Calculated properties

1. SrFe2O4 [P21/m]: r2SCAN+U average on-site force constant of Sr 131 N/m, average on-site force constant of Fe 242 N/m, average on-site force constant of O 169 N/m
2. monoclinic ZrO2, hafnium-for-zirconium substitution paired with an aluminum-for-zirconium substitution: DFT-r2SCAN complex binding energy for Al_Zr^{0} + Hf_Zr^{0} → (Al_Zr-Hf_Zr)^{0} (> 0 is attractive) 0.01 eV, complex binding energy for Al_Zr^{1-} + Hf_Zr^{0} → (Al_Zr-Hf_Zr)^{1-} (> 0 is attractive) 0.02 eV
3. UAsS [#129]: DFT-r2SCAN elastic tensor component C11 163 GPa, elastic tensor component C12 70.7 GPa, elastic tensor component C13 40.4 GPa, elastic tensor component C33 151 GPa, elastic tensor component C44 55.4 GPa, elastic tensor component C66 79.1 GPa
4. AlB2-type BaGa2 [P6/mmm]: DFT-r2SCAN shortest Ga–Ga bond length 2.55 Å, minimum Ba–Ga interatomic distance 3.62 Å
5. PdNiY2O6 [#14]: r2SCAN+U maximum spin moment within an atomic sphere 1.63 Bohr magnetons, E(best non-AM order) − E(best AM order) -6.2 meV per magnetic atom
6. epsilon-Sn2Au: DFT-r2SCAN partial DOS of Au 5d states at E_F per eV and Au atom 0.063, partial DOS of Sn 5s states at E_F per eV and Sn atom 0.051, partial DOS of Sn 5p states at E_F per eV and Sn atom 0.37
7. IrCuF6 [#2]: r2SCAN shifted to the HSE06 gap long-wavelength limit of the optical refractive index n_∞ 2.21, electronic part of the relative permittivity (ε_el) 4.88, index of refraction at 589 nm 3.48, long-wavelength birefringence 0.276, birefringence at 589 nm 1.645, threshold energy for direct absorption of 1 per micrometer 2.11 eV
8. 2H-SiC: DD-r2SCANH theoretical minimum direct energy gap 5.460 eV [lab value: SiC (3C, F-43m): smallest direct gap 6.0 eV (298 K)]
9. cubic CoSi (100) deposited on cubic TiN (100): r2SCAN+rVV10 W_sep 2.64 J m⁻², smallest cross-interface atomic separation 1.98 Å, contact potential difference (CPD) 1.81 eV
10. Zr6AlO [R-3]: DFT-r2SCAN r2SCAN Fermi-surface spread of the superconducting gap Δ_k, including any spin-orbit correction 45 %, clean-limit London penetration depth (r2SCAN, with any spin-orbit correction) 98 nm, clean-limit coherence length (r2SCAN, with any SOC correction) 74 nm, λ × mean-squared phonon energy from r2SCAN (SOC correction included, if any) 221 meV², α²F-weighted log-average phonon energy from r2SCAN, including any correction for SOC 15.8 meV
11. Al2Ga3InP6 [#8]: DFT-PBEsol harmonic mean of the directional hole effective masses 0.258 mₑ, Voigt–Reuss–Hill shear modulus 45.77 GPa, E_VRH 115.7 GPa, Hill-averaged Poisson ratio 0.264, theoretical Vickers hardness (H_v, empirical model) 6.911 GPa
12. Ag2LaCa [#123]: DFT-r2SCAN CIE 1976 lightness 77, CIELAB a* 3, colour coordinate b* 8, C* (CIELAB color) 8
13. Nb2Ba2O7 [#36], oxygen vacancy, site 4a at 0 0.3 0.21, in the growth that favours it most: r2SCAN with HSE06 band edges (remark: further charges may be stable) defect formation enthalpy with the Fermi energy at midgap -1.63 eV
14. AlMo2Ti [#216]: DFT-r2SCAN per-atom electron population of the occupied Ti(3d) states 2.8, mean energy of the filled titanium 3d states measured from the Fermi level -2.13 eV, per-atom electron population of the occupied Mo(4d) states 5.4, mean energy of the filled molybdenum 4d states measured from the Fermi level -2.51 eV, per-atom electron population of the occupied Al(3p) states 2.4, mean energy of the filled aluminum 3p states measured from the Fermi level -3.08 eV
15. Ba2PtIn3 [Cm]: DFT-r2SCAN total magnetic moment per atom 0.00 Bohr magnetons per atom
16. SnSr2Se2S2 [#11]: r2SCAN+rVV10 distance to the convex hull 40 meV per atom, energy of cohesion 4.27 eV atom⁻¹, crystal density 4.41 g/cm3, E_form (SOC) -1.571 eV atom⁻¹
17. CsCrO3F [Cc]: DFT-r2SCAN DOS effective mass m_d* of the conduction band 11 mₑ, N_C (300 K) 9.6e+20 cm^-3, energy separation to the next conduction band 0.00 eV, hole effective mass 9.9 mₑ, m*_DOS,h 7.7 mₑ, effective density of states in the valence band at 300 K 5.4e+20 cm^-3
18. MnCN2 [#166]: DFT-r2SCAN total magnetic moment per atom 0.00 Bohr magnetons per atom
19. CrMo14V [#123]: DFT-r2SCAN absolute value of eQV_zz/h at the chromium nucleus 1.13 MHz, position of the highest-frequency peak in the chromium NQR spectrum 0.567 MHz
20. Au5Sb [#123]: DFT-r2SCAN E_form 0.07 eV atom⁻¹
21. Mg3BN3 [#123], boron vacancy, in the growth that favours it most: r2SCAN with HSE06 band edges (remark: further charges may be stable) defect formation enthalpy with the Fermi energy at midgap 3.14 eV
22. OsSr2O5 [#62]: DFT-r2SCAN (remark: With all its spins parallel, the crystal lies 57 meV per spin above this order in r2SCAN, which is far more than in the model. So its spins don't follow the model, and none of these values can be relied on) Curie-Weiss temperature θ_CW -85 K
23. AgIn2PSe2 [I-4m2]: r2SCAN+rVV10 K/μ 3.46, longitudinal acoustic velocity 3.88 km/s, transverse wave speed c_T 1.77 km/s, average sound speed v_avg 2.00 km/s, Debye temperature 198 K, glass limit of κ_lat 0.46 W/(m K)
24. SnCo3Fe2 [#12]: DFT-r2SCAN elastic shear modulus 79 GPa, Young's modulus 203 GPa